First-principles data

According to r²SCAN+rVV10, ZrMn2PbO6 (Pmc21) has a conventional cell volume of 225.4 Å³, a number of formula units Z of 2 and a volume per atom of 11.27 Å³. According to hybrid DFT (HSE06), Ga2AlCd3As3Se3 (Cm) has a conventional cell volume (24 atoms) of 613.9 Å³. At the BEEF-vdW level, NiCoV10 (C2/m) shows a conventional cell volume of 309.9 Å³ and a number of formula units Z of 2. At the PET-OMAD-S (machine-learned potential) level, Ba3SSe2 (P-3m1) shows a conventional cell volume (6 atoms) of 204.8 Å³. According to DFT (PBEsol), LaIr2GaGe (P4/nmm) has a conventional cell volume (10 atoms) of 183.7 Å³. At the DFT (PBE) level, TaVC2 (P4/mmm) shows a conventional cell volume of 41.05 Å³, a number of atoms in the cell of 4 and a volume per atom of 10.26 Å³. At the BEEF-vdW level, B2 PtSc (Pm-3m) shows a conventional cell volume (Z = 1) of 36.42 Å³ and a volume per atom of 18.21 Å³. According to PET-OMat-S (machine-learned potential), NiTiHf2Si4 (Pm) has a conventional cell volume (8 atoms) of 126.0 Å³. At the hybrid DFT (HSE06) level, Ag2MgGeSe4 (I-4) shows a conventional cell volume (16 atoms) of 417.0 Å³. At the DFT (PBEsol) level, CdCo6Mn5 (Cmmm) shows a conventional cell volume (Z = 2) of 276.6 Å³ and a volume per atom of 11.52 Å³. At the rVV10 level, ZrAg4 (I4/m) shows a conventional cell volume (10 atoms) of 187.7 Å³ and a volume per atom of 18.77 Å³. At the DFT (PBEsol) level, Au2ScY2 (P4/mbm) shows a conventional cell volume of 232.4 Å³, a number of formula units Z of 2 and a volume per atom of 23.24 Å³. According to r²SCAN+rVV10, MoNbTe4 (P-3m1) has a conventional cell volume (Z = 2) of 318.6 Å³. At the DFT (r2SCAN) level, ThCaF6 (Fm-3m) shows a conventional cell volume (Z = 4) of 724.7 Å³. According to DFT (PBE), Rh2LuAs2 (P4/nmm) has a conventional cell volume (Z = 2) of 176.7 Å³ and a volume per atom of 17.67 Å³. According to r²SCAN+rVV10, CuSiTe (P-3m1) has a conventional cell volume (6 atoms) of 138.1 Å³.